r2SCAN meta-GGA predicts that ZnCdSn2O6 [R3, rhombohedral] has a conventional cell volume (hexagonal axes) of 364.5 Å³ and a number of atoms in the cell of 30.
r2SCAN meta-GGA predicts that thorium oxytelluride [P4/nmm, tetragonal] has a unit cell volume of 146.4 Å³ and a number of atoms in the cell of 6.
HISS+SOC gives IrCu3 [P-6m2, hexagonal] a volume of the unit cell of 50.85 Å³ and a number of formula units Z of 1.
r2SCAN+rVV10 gives BaLaNiPd [Pmmn, orthorhombic] a unit cell volume (8 atoms) of 212.8 Å³ and a volume per atom of 26.60 Å³.
r2SCAN meta-GGA predicts that ZnIrF6 [R-3, rhombohedral] has a unit cell volume (hexagonal axes, 24 atoms) of 298.3 Å³ and a volume per atom of 12.43 Å³.
DFT (PBEsol) predicts that BaCu2P2 [P4/nmm] has a volume of the unit cell (10 atoms) of 175.0 Å³.
r2SCAN meta-GGA gives Ra2SrTi2O7 [I4/mmm, tetragonal] a unit cell volume (Z = 2) of 347.3 Å³.
DFT-LDA predicts that InBSb2 [P3m1, trigonal] has a volume of the conventional unit cell (4 atoms) of 99.36 Å³ and a volume per atom of 24.84 Å³.
vdW-DF-C09 gives PbSi3 [P3m1, trigonal] a cell volume (Z = 1) of 99.07 Å³ and a volume per atom of 24.77 Å³.
MACE-MPA-0 (machine-learned potential) gives Ba2SiNbS6 [P-3m1] a unit-cell volume of 234.0 Å³, a number of formula units Z of 1 and a volume per atom of 23.40 Å³.
B3LYP predicts that HgF2 [Fm-3m] has a unit cell volume (Z = 4) of 177.5 Å³.
r2SCAN meta-GGA predicts that ScSi3N5 [P21/m, monoclinic] has a cell volume V (Z = 4) of 422.6 Å³.
r2SCAN meta-GGA gives LaCr2C2 [Fddd, orthorhombic] a conventional cell volume of 531.2 Å³ and a number of formula units Z of 8.
MACE-MPA-0+D3(BJ) (machine-learned potential) gives Mo2SSe2Te [P3m1, trigonal] a unit cell volume of 123.3 Å³ and a number of atoms in the cell of 6.
r2SCAN meta-GGA gives Na2InCrS4 [P2/m, monoclinic] a cell volume V (Z = 1) of 155.9 Å³.
DFT (PBEsol) predicts that La2Bi2In2O [I4/mmm, tetragonal] has a unit cell volume of 396.3 Å³, a number of formula units Z of 2 and a volume per atom of 28.31 Å³.